Crystal & Space group & Theory & Result \\
\hline
trigonal Sn$_2$AlPd$_9$ & P$\bar{3}$m1, #164 & TM & unit-cell volume 184.1 Å³; number of formula units Z 1 \\
monoclinic Ni$_2$PdFe$_3$ & C2/m, #12 & PET-OMat-S (machine-learned potential) & unit cell volume (12 atoms) 145.8 Å³ \\
γ-nickel & - & PBE & cell volume (4 atoms) 43.49 Å³ \\
monoclinic NbAl$_3$O$_6$ & C2/m, #12 & r2SCAN & cell volume V 1214 Å³; number of formula units Z 12 \\
monoclinic YTlI$_4$ & P2$_1$/c, #14 & r2SCAN & volume of the conventional unit cell 1095 Å³; number of formula units Z 4; volume per atom 45.64 Å³ \\
orthorhombic Ru$_6$Nb$_3$Ta & Amm2, #38 & MACE-MPA-0 (machine-learned potential) & unit cell volume 318.0 Å³; number of atoms in the cell 20 \\
orthorhombic Pt$_2$V & Cmcm, #63 & r2SCAN+SOC & unit-cell volume (12 atoms) 173.3 Å³; volume per atom 14.44 Å³ \\
trigonal B$_2$NP & P3m1, #156 & BLYP & unit cell volume 36.44 Å³; number of formula units Z 1; volume per atom 9.111 Å³ \\
A-type lanthanum(III) oxide & - & PET-MAD-S 1.6 (machine-learned potential) & cell volume V (Z = 1) 81.51 Å³; volume per atom 16.30 Å³ \\
rhombohedral Fe$_{17}$Y$_2$ & R$\bar{3}$m, #166 & r2SCAN & conventional cell volume (hexagonal axes) 782.6 Å³; number of atoms in the cell 57 \\
monoclinic TiCaNa$_2$O$_4$ & P2$_1$/m, #11 & r2SCAN+U & unit cell volume 260.6 Å³; number of atoms in the cell 16 \\
Sb4Te3 & R-3m & LDA+SOC & cell volume V (hexagonal axes) 637.1 Å³; number of atoms in the cell 21; volume per atom 30.34 Å³ \\
monoclinic V$_2$SrO$_4$Se$_2$ & C2/m, #12 & r2SCAN & cell volume V 320.8 Å³; number of formula units Z 2 \\
CdZn5STe3Se2 & Cm & PBEsol & cell volume V 607.8 Å³; number of atoms in the cell 24; volume per atom 25.32 Å³ \\
hexagonal Nb$_2$ZrN$_2$ & P6$_3$/mmc, #194 & PBEsol & cell volume (10 atoms) 127.3 Å³; volume per atom 12.73 Å³ \\
NiAlSn & F-43m & LDA & volume of the unit cell 196.6 Å³; number of atoms in the cell 12 \\
orthorhombic ZnKCsPH & Cmc2$_1$, #36 & r2SCAN & conventional cell volume 527.8 Å³; number of formula units Z 4; volume per atom 26.39 Å³ \\
monoclinic Cu$_2$H & C2/m, #12 & PBE & unit cell volume 53.19 Å³; number of atoms in the cell 6 \\
monoclinic ScSrF$_5$ & C2/c, #15 & r2SCAN & cell volume 343.0 Å³; number of atoms in the cell 28; volume per atom 12.25 Å³ \\
monoclinic InTl$_2$Au$_3$O$_6$ & C2/m, #12 & r2SCAN & unit cell volume 378.7 Å³; number of formula units Z 2 \\
cubic ZnCuAuTa & F$\bar{4}$3m, #216 & PBEsol & volume of the conventional unit cell (16 atoms) 241.0 Å³ \\
HfZr2TiS6O2 & C2 & PBEsol & volume of the unit cell 510.2 Å³; number of formula units Z 2 \\
Eu2TiSbO7 & Ima2 & r2SCAN & cell volume (44 atoms) 565.4 Å³; volume per atom 12.85 Å³ \\
tetragonal UCaNa$_2$S$_4$ & I$\bar{4}$m2, #119 & r2SCAN & unit cell volume (Z = 2) 367.7 Å³; volume per atom 22.98 Å³ \\